As3B5PSb (space group R3m, #160) | PBEsol | unit cell volume (hexagonal axes, Z = 3): 419.4 Å³
intermetallic Zr2Cu2Zn (space group P4/mbm, #127) | r²SCAN | unit cell volume (10 atoms): 169.0 Å³
intermetallic Co4PtNi2Al (space group R-3m, #166) | EAM (force field) | unit cell volume (hexagonal axes, 24 atoms): 283.1 Å³
GeNaP (space group P63mc, #186) | r2SCAN+rVV10 | unit cell volume (6 atoms): 127.3 Å³
Sc3Au5 (space group P-62m) | r²SCAN | unit cell volume (8 atoms): 153.6 Å³ | volume per atom: 19.20 Å³
intermetallic Pt2Ag (space group P-3m1, #164) | r²SCAN | unit cell volume: 47.27 Å³ | number of atoms in the cell: 3
CdO6PbTe (space group P312, #149) | r2SCAN0 | unit cell volume: 118.6 Å³ | number of atoms in the cell: 9
HO6P2Tl (space group P-1, #2) | r²SCAN | unit cell volume: 301.6 Å³ | number of atoms in the cell: 20
NbV2C2 (space group R-3m) | HSE06 | unit cell volume (hexagonal axes, 15 atoms): 163.1 Å³
intermetallic Ta2Re4Mo (space group C2/m, #12) | HSE06 | unit cell volume (14 atoms): 218.0 Å³
magnesium niobium nitride Mg2NbN3 (space group C2/c, #15) | HSE06 | unit cell volume: 495.8 Å³ | number of formula units Z: 8
rhodium zinc aluminum boride Rh18Zn10AlB8 (space group P4/mbm, #127) | r²SCAN | unit cell volume (Z = 2): 894.7 Å³
intermetallic YbCo2Ga2 (space group I4/mmm, #139) | r²SCAN | unit cell volume (Z = 2): 158.6 Å³
vanadium silicide VSi (space group Cmmm, #65) | PET-OMat-S (machine-learned potential) | unit cell volume: 51.90 Å³ | number of formula units Z: 2
CuCd2GaTe4 (space group I-4) | LDA | unit cell volume: 470.4 Å³ | number of formula units Z: 2
Ga2AlBN4 (space group Pm) | LDA | unit cell volume (8 atoms): 75.55 Å³
C2GeSi (space group P-4m2, #115) | LDA | unit cell volume: 42.97 Å³ | number of formula units Z: 1
Mg2S4SeZn3 (space group Imm2, #44) | PBEsol | unit cell volume: 422.6 Å³ | number of atoms in the cell: 20
intermetallic HfPdPb (space group P4/nmm, #129) | r2SCAN+rVV10 | unit cell volume (Z = 2): 130.7 Å³
barium silver copper oxide BaAgCuO2 (space group C2/c, #15) | r²SCAN | unit cell volume: 349.5 Å³ | number of formula units Z: 4 | volume per atom: 17.48 Å³
BrClPb2Te (space group C2/m, #12) | rVV10 | unit cell volume: 683.8 Å³ | number of formula units Z: 4 | volume per atom: 34.19 Å³
Mo2N4Na8O3S (space group P1, #1) | PET-MAD-S 1.6 (machine-learned potential) | unit cell volume: 290.8 Å³ | number of atoms in the cell: 18
CaNH (space group R3m) | PBEsol | unit cell volume (hexagonal axes, 9 atoms): 98.73 Å³ | volume per atom: 10.97 Å³
magnesium zirconium nitride MgZr3N (space group P3m1, #156) | r²SCAN | unit cell volume (5 atoms): 96.30 Å³ | volume per atom: 19.26 Å³